Q: What does SCAN give for K2TaBiO6 (P4/mmm) (remark: doubtful)?
A: The DOS within ~0.2 eV of E_F is 0.119 states/eV per atom.